Calculated properties

Sc5Ru6Si (space group Immm, orthorhombic) by r2SCAN -> real part of the relative permittivity at 633 nm 3.6, ε″(633 nm) 9.3
Fe3Co4 (space group I4/mmm, tetragonal) by r2SCAN -> 11 component of the elastic stiffness tensor in Voigt notation 318 GPa, 12 component of the elastic stiffness tensor in Voigt notation 146 GPa, 13 component of the elastic stiffness tensor in Voigt notation 145 GPa, 33 component of the elastic stiffness tensor in Voigt notation 319 GPa, 44 component of the elastic stiffness tensor in Voigt notation 154 GPa, 66 component of the elastic stiffness tensor in Voigt notation 155 GPa
MgGaAlSe4 (space group I-4, tetragonal) by r²SCAN+rVV10 -> Mg-projected mean phonon frequency 246 cm^-1, Ga-projected mean phonon frequency 178 cm^-1, Al-projected mean phonon frequency 316 cm^-1, Se-projected mean phonon frequency 147 cm^-1
SrNi4Si2 (space group I4/mcm) by r2SCAN -> enthalpy of formation -0.42 eV atom⁻¹
gamma-CuBr (space group F-43m, cubic) by a model fitted to full electron-phonon transport (PBEsol, on bands fitted to HSE06's, with spin-orbit coupling) -> maximum p-type power factor (direction-averaged, from a model fitted to full matrix elements) 13 μW/(cm K²)
WRu4Al3 (space group I4/mmm, tetragonal) by r2SCAN -> D(E) averaged from about 0.2 eV below to about 0.2 eV above E_F 0.298 states/eV per atom
D019 MoRh3 (space group P6_3/mmc, hexagonal), 600 K by r2SCAN (remark: metallic, and in good metals electrons carry most of the heat; by r2SCAN, their part is 37 W/(m K) at 300 K; the lattice part leaves out scattering by electrons, so may be too high) -> κ_L along a 7.0 W m⁻¹ K⁻¹, phonon thermal conductivity along b 7.0 W m⁻¹ K⁻¹, κ_lat (c axis) 12 W m⁻¹ K⁻¹
HfTiTa2Si8 (space group P2, monoclinic), +6.75% shear, axes [001] and [010] by LAK -> D(E) averaged from about 0.4 eV below to about 0.4 eV above E_F 0.247 states/eV per atom
Ga6AlSb7 (space group I-4m2, tetragonal) by r2SCAN (remark: without LO-TO splitting) -> highest Γ-point phonon frequency 336 cm^-1
CrFePt2 (space group Pmm2, orthorhombic) by BEEF-vdW (remark: not the ground state) -> magnetic moment 1.73 Bohr magnetons per atom
RhCu2Mg3 (space group P4/mmm, tetragonal) by rVV10 -> calculated energy band gap 0.00 eV
Fm-3m NaF(100) on R-3m BaSiF6(11-20), fit 2 by r²SCAN+rVV10 -> ideal work of separation 0.423 J m-2, minimum atom–atom distance between film and substrate 2.22 Å, interface dipole -0.990 eV
Pt2SSe3 (space group P-3m1, trigonal) by rVV10 (remark: without LO-TO splitting) -> highest Γ-point phonon frequency 297 cm^-1
Ti3VC2Sb2 (space group P3m1, trigonal) by r2SCAN -> absorption cross section per particle volume (C_abs/V) for a small sphere immersed in water, 400 to 700 nm 16 μm²/μm³, absorption cross section per particle volume (C_abs/V) for a small sphere immersed in water, 700 to 1350 nm 5.0 μm²/μm³
RbTaB2O6 (space group Pmn2_1, orthorhombic) by r2SCAN -> absolute value of the nuclear quadrupole coupling constant of tantalum 1331 MHz, highest zero-field quadrupole resonance frequency of the Ta nuclei 283 MHz, B-site V_zz 2.57 ×10²¹ V/m², electric field gradient asymmetry η at the boron nucleus 0.24, absolute value of the nuclear quadrupole coupling constant of boron 2.53 MHz, highest zero-field quadrupole resonance frequency of the B nuclei 1.28 MHz
AcI3 (space group P6_3/m, hexagonal) by r2SCAN -> cell volume per atom 43.2 Å^3/atom
LiSb(PO4)2 (space group C2/m, monoclinic) by HSE06 -> calculated minimum vertical gap between the valence and conduction bands 4.86 eV
BaMgIn11 (space group C2/m, monoclinic) by r2SCAN (remark: metallic, and in good metals electrons carry most of the heat) -> B/G 4.98, longitudinal wave speed c_L 2.73 km s⁻¹, transverse sound velocity 1.09 km s⁻¹, average elastic wave velocity v_m 1.23 km s⁻¹, characteristic Debye temperature Θ 121 K, κ_L,min 0.30 W m⁻¹ K⁻¹
Si(110)/GeSe(001) junction by r²SCAN+rVV10 -> ideal work of separation 1.35 J m-2, minimum atom–atom distance between film and substrate 2.35 Å, interface dipole 0.67 eV
SrPtS3 (space group Pnma, orthorhombic) by r²SCAN shifted to the HSE06 gap -> n (E ∥ a, λ = 589 nm) 4.49, index of refraction along b at a wavelength of 589 nm 5.77, RI at 589 nm (along c) 3.78
EuThGe2O7 (space group C2, monoclinic) by r2SCAN -> average net Bader charge per Eu atom 1.69 e, average net Bader charge per Th atom 2.82 e, average net Bader charge per Ge atom 2.48 e, average net Bader charge per O atom -1.35 e
LaRhCuAl5 (space group Imm2, orthorhombic) by r2SCAN -> reflectance at 450 nm 56 %, reflectance at 550 nm 59 %, reflectance at 633 nm 57 %, reflectance at 650 nm 57 %
RaSrS2 (space group R-3m, rhombohedral) by HSE06 -> calculated minimum vertical gap between the valence and conduction bands 3.51 eV, calculated SOC-corrected band gap 3.20 eV, calculated minimum direct band gap with spin-orbit coupling 3.40 eV
Cu2TlAlS3Se (space group P1) by LDA -> enthalpy of formation -0.56 eV atom⁻¹